First-principles data

## Ni3Zr3Sb4 [I-43d, #220]
DFT (r2SCAN) results
vibrational entropy at 50 K: 30 J/(mol K)
vibrational entropy at 100 K: 113 J/(mol K)
vibrational entropy at 200 K: 250 J/(mol K)
vibrational entropy at 298 K: 342 J/(mol K)
vibrational entropy at 600 K: 511 J/(mol K)
vibrational entropy at 1000 K: 637 J/(mol K)

## ZnPt2Ni [Cmmm, #65]
DFT (r2SCAN) results
energy above the ground-state hull: 6 meV per atom
atomization energy per atom: 4.75 eV per atom
electronic density of states at the Fermi level N(E_F): 0.56 per eV per atom
unenhanced Sommerfeld coefficient γ: 5.28 mJ/(mol K²)
ρ: 15.7 g cm⁻³
formation energy with SOC: -0.355 eV per atom